Computed values

Within r2SCAN+D3(BJ), ordered Zr0.25Ti0.75Te2 in R-3m is found to have a formation energy of -0.86 eV per atom. Bi2SbTe3 in P-3m1 was studied in r2SCAN+rVV10, where its colour CIELAB (L*) equals 88, its colour CIELAB (a*) equals 0.00, its colour CIELAB (b*) equals -3 and its colour CIELAB (C*) equals 3. Sn2Sb2Te4S in P-3m1 was studied in HSE06 + SOC, where its undoped conductivity over relaxation time (a, 300 K) equals 0.053 ×10¹⁸ per Ω m s, its undoped conductivity over relaxation time (a, 600 K) equals 0.51 ×10¹⁸ per Ω m s, its undoped conductivity over relaxation time (a, 900 K) equals 1.8 ×10¹⁸ per Ω m s, its undoped conductivity over relaxation time (c, 300 K) equals 0.014 ×10¹⁸ per Ω m s, its undoped conductivity over relaxation time (c, 600 K) equals 0.14 ×10¹⁸ per Ω m s and its undoped conductivity over relaxation time (c, 900 K) equals 0.73 ×10¹⁸ per Ω m s. TlSnVI6 in P312 was studied in r2SCAN+U+rVV10, where its electrons per atom (filled shells, Tl 6s) equals 2.0, its band centre from the valence band top (filled shells, Tl 6s) equals -4.47 eV, its electrons per atom (filled shells, Tl 6p) equals 1.0, its electrons per atom (filled shells, Sn 5s) equals 1.7, its band centre from the valence band top (filled shells, Sn 5s) equals -6.11 eV and its electrons per atom (filled shells, Sn 5p) equals 1.9. amorphous Hf54Sc46 oxide was studied in r2SCAN+rVV10 (remark: a learned potential made the glass), where its harmonic heat capacity (500 K) equals 0.424 J/(g K) and its harmonic heat capacity (600 K) equals 0.438 J/(g K). Within DD-RSH-CAM, the V(Se) defect in 1T-HfSe2 in P-3m1 (remark: further charges may be stable) is found to have a transition level above valence band (+2/+1) of 1.20 eV, a transition level below conduction band (+2/+1) of 0.05 eV, a transition level above valence band (+1/0) of 1.24 eV and a transition level below conduction band (+1/0) of 0.01 eV. Within PBEsol, Sc5Ga3N8 in Pmmm is found to have a lowest optical phonon at the zone centre (negative if imaginary) of 67.13 cm⁻¹. Within r²SCAN, Ba2Pd3CuGa4 in P-4m2 is found to have a resistivity times mean free path along worst axis of 30.0 ×10⁻¹⁶ Ω m². CuScW2O8 in P-1 was studied in r2SCAN + SOC (remark: The undoped crystal's own electrons and holes change the coefficient by 10 μV/K or more up to 10¹⁹ per cm³ at 900 K, and the second set's often at heavier doping and lower temperature too. Those values, of which some even have their sign reversed, hang on the gap, and on giving electrons and holes the same relaxation time. r2SCAN usually makes a gap too narrow. HSE06 gives these bands a gap of 2.08 eV), where its undoped conductivity over relaxation time (600 K) equals 0.00029 ×10¹⁸ per Ω m s and its undoped conductivity over relaxation time (900 K) equals 0.015 ×10¹⁸ per Ω m s. Ba8PdAu2N in Cmmm was studied in r²SCAN, where its field gradient Vzz (N) equals -0.38 ×10²¹ V/m², its field gradient's asymmetry (N) equals 0.89, its quadrupole coupling size (N) equals 0.189 MHz and its highest NQR line (N) equals 0.184 MHz. Within r2SCAN+rVV10, C8H8CuF6N4Sb in P-1 is found to have an electrons per atom (filled shells, C 2p) of 2.4, a band centre from the valence band top (filled shells, C 2p) of -5.91 eV, an electrons per atom (filled shells, N 2p) of 3.2, a band centre from the valence band top (filled shells, N 2p) of -5.32 eV, an electrons per atom (filled shells, H 1s) of 0.6 and a band centre from the valence band top (filled shells, H 1s) of -6.79 eV. NdRhSe in P6_3/mmc was studied in r²SCAN, where its volume equals 20.8 Å³ per atom. CrSi2-type HfSn2 was studied in PBEsol + SOC, where its resistivity at 300 K (a) equals 19 μΩ cm and its resistivity at 300 K (c) equals 22 μΩ cm. Within r²SCAN, HfNbNi14 in P4/mmm is found to have a field gradient Vzz (Hf) of 1.21 ×10²¹ V/m², a field gradient's asymmetry (Hf) of 0.26, a quadrupole coupling size (Hf) of 98.3 MHz, a highest NQR line (Hf) of 20.9 MHz, a field gradient Vzz (Nb) of 0.44 ×10²¹ V/m² and a field gradient's asymmetry (Nb) of 0.68. the Ca2PtP (010) surface in Amm2 (d_slab = 8.6 Å) was studied in LDA, where its calculated band gap equals 0.00 eV. Na4Ga3Ge3O12I sodalite was studied in r²SCAN, where its nearest neighbours (Ge–O) equals 1.75 Å, its nearest neighbours (Ga–O) equals 1.83 Å, its nearest neighbours (Na–O) equals 2.28 Å and its nearest neighbours (Na–I) equals 3.03 Å. Within r²SCAN, RbRuO3 in R-3m is found to have a volume of 15.3 Å³ per atom. L10-ordered MnIr (calculated at 300 K) was studied in r²SCAN (remark: metallic, and in good metals electrons carry most of the heat; the lattice part leaves out scattering by electrons, so may be too high), where its electronic thermal conductivity by Wiedemann Franz at 300 K (PBEsol) equals 78 W/(m K), its lattice thermal conductivity (a) equals 19 W/(m K), its lattice thermal conductivity (b) equals 19 W/(m K) and its lattice thermal conductivity (c) equals 15 W/(m K). Within HISS, TaW3Cu2 in Cmmm (under uniaxial strain of +1.5% in the [010] direction) is found to have a calculated band gap of 0.00 eV. Within MS1, YScCS in P-6m2 is found to have a calculated smallest direct gap of 0.762 eV. Within r²SCAN, Sc2Mn3Ir in C2/m is found to have a magnetic moment of 0.39 μB per atom. Within r2SCAN+rVV10, TaWSe4 in Pm is found to have a field gradient Vzz (Ta) of -16.6 ×10²¹ V/m², a field gradient's asymmetry (Ta) of 0.15, a quadrupole coupling size (Ta) of 1274 MHz, a highest NQR line (Ta) of 272 MHz, a field gradient Vzz (W) of -15.9 ×10²¹ V/m² and a field gradient's asymmetry (W) of 0.15. Within r²SCAN, Zr4SnS8 in R-3m is found to have a states at the Fermi level per eV per atom of its element (Zr 4d) of 0.97, a states at the Fermi level per eV per atom of its element (Sn 5s) of 0.037, a states at the Fermi level per eV per atom of its element (Sn 5p) of 0.075 and a states at the Fermi level per eV per atom of its element (S 3p) of 0.11. Within PBEsol, the neutral V(As) defect in In3AlP2As2 in C2 (32-atom cell, chemical potentials of the pure elements) is found to have a formation energy of 2.61 eV. Tl3Cd2MnCl9 in P-3m1 was studied in r2SCAN+U+rVV10 shifted to the HSE06 gap, where its refractive index at long wavelengths equals 1.95, its electronic permittivity equals 3.80, its refractive index at 589 nm equals 2.00, its birefringence at long wavelengths equals 0.001, its birefringence at 589 nm equals 0.001 and its Abbe number equals 27. Na3YBr6 in P2_1/c was studied in r²SCAN, where its formation energy equals -1.94 eV per atom. Y8RhIn3 in P6_3mc was studied in r²SCAN, where its electrons per atom (filled shells, Y 4d) equals 2.0, its band centre from the Fermi level (filled shells, Y 4d) equals -1.58 eV, its electrons per atom (filled shells, Rh 4d) equals 8.3, its band centre from the Fermi level (filled shells, Rh 4d) equals -2.70 eV, its electrons per atom (filled shells, In 5s) equals 1.2 and its band centre from the Fermi level (filled shells, In 5s) equals -5.87 eV. Within rVV10+SOC, Ba2HfS2Se2 in I4/mmm (-1.2% (001) biaxial strain) is found to have a lowest optical phonon at the zone centre (negative if imaginary) of 58.63 cm⁻¹. BaCuAlSi2 in I-4m2 (under uniaxial strain of -0.8% in the [001] direction) was studied in N12-SX, where its density of states within about 0.2 eV of the Fermi level equals 0.141 states/eV per atom. Within r²SCAN, TlPb2AlF8 in P-1 is found to have a distance to the next valence band of 0.02 eV. Mg6Rh5 in Immm was studied in r²SCAN, where its unscreened plasma energy of free electrons equals 4.64 eV, its least unscreened plasma energy over polarisations equals 3.94 eV, its lowest plasmon equals 6.98 eV, its plasmonic quality −ε1/ε2 at 633 nm equals 0.44, its sunlight absorbed by an opaque piece equals 37 % and its daylight through a 10 nm film equals 32 %. the monoclinic BiVO4(010)/4H SiC(11-20) interface was studied in r2SCAN+rVV10, where its work of separation equals 2.64 J/m², its shortest distance across equals 1.65 Å and its interface dipole equals 0.162 eV.